Computed values

Formula	Symmetry	System	Functional	Median mean free path of heat carriers [nm]	Median v$_g$ (heat carriers) [km/s]	κ-weighted median phonon relaxation time [ps]
Al$_4$B$_6$O$_{15}$	R3	at a temperature of 600 K	DFT (r2SCAN)	30	4.7	5.8
Sr5Ga6O14	P21/c	at 600 K	DFT (r2SCAN)	4.3	2.3	1.6
stannite Cu$_2$CdGeSe$_4$	-	at a temperature of 300 K	DFT (r2SCAN)	130	2.1	57
SrCaP$_2$	P$\bar{6}$2m	at a temperature of 600 K	r2SCAN+rVV10	19	3.0	5.5